First-principles data

GeSb4S7 in P-3m1, No. 164
functional: r2SCAN+rVV10
unit-cell volume: 281.7 Å³
number of formula units Z: 1

Cu2SiS3 in Imm2
functional: DFT-PBEsol
unit cell volume (Z = 2): 204.9 Å³

HfZrS4 in C2/m, No. 12
functional: MACE-MPA-0+D3(BJ) (machine-learned potential)
volume of the conventional unit cell (24 atoms): 523.3 Å³

ScCu2InO4 in P-3m1, No. 164
functional: DFT-PBEsol
volume of the conventional unit cell: 106.3 Å³
number of atoms in the cell: 8

TiGeO3 in R-3, No. 148
functional: rev-vdW-DF2
unit-cell volume (hexagonal axes): 427.2 Å³
number of atoms in the cell: 30

GeSb2Te4 (GST-124) in I-4m2, No. 119
functional: PW91
unit cell volume: 457.7 Å³
number of atoms in the cell: 14

AgRhCo4Al6 in I4/mmm
functional: PET-OMat-S (machine-learned potential)
conventional cell volume (Z = 2): 304.7 Å³

CsTh2Ni6Si6 in I4/mmm, No. 139
functional: DFT-r2SCAN
unit-cell volume: 549.3 Å³
number of formula units Z: 2
volume per atom: 18.31 Å³

chalcopyrite CuAlS2 in I-42d
functional: r2SCAN+rVV10
conventional cell volume (16 atoms): 291.0 Å³

Tl2ThOF4 in Amm2, No. 38
functional: DFT-r2SCAN
volume of the unit cell (Z = 2): 310.6 Å³

ZrAuGaAl in Pmmm
functional: DFT-r2SCAN
volume of the unit cell (Z = 1): 69.68 Å³

cuprite (dicopper oxide)
functional: r2SCAN+U
unit cell volume (6 atoms): 76.56 Å³
volume per atom: 12.76 Å³